Calculations on hole transport in B1 PbTe with r2SCAN + spin-orbit coupling (remark: The undoped crystal's own electrons and holes change the coefficient by 10 μV/K or more up to 10¹⁸ per cm³ at 300 K, up to 10¹⁹ at 600 K and up to 10²⁰ at 900 K, and the second set's often at heavier doping and lower temperature too. Those values hang on the gap, and on giving electrons and holes the same relaxation time. r2SCAN usually makes a gap too narrow. HSE06 gives these bands a gap of 0.19 eV) yield a thermopower S with 1e+18 carriers/cm³ at 600 K of 21 μV/K, a thermopower S with 1e+19 carriers/cm³ at 600 K of 242 μV/K, a thermopower S with 1e+20 carriers/cm³ at 600 K of 229 μV/K and a thermopower S with 1e+21 carriers/cm³ at 600 K of 102 μV/K. With HSE06 + spin-orbit coupling, we obtain for n-type conduction in Tl2CdGeTe4 (I-42m) a thermopower S with 1e+18 carriers/cm³ at 600 K of -558 μV/K, a thermopower S with 1e+19 carriers/cm³ at 600 K of -385 μV/K, a thermopower S with 1e+20 carriers/cm³ at 600 K of -201 μV/K and a thermopower S with 1e+21 carriers/cm³ at 600 K of -62 μV/K.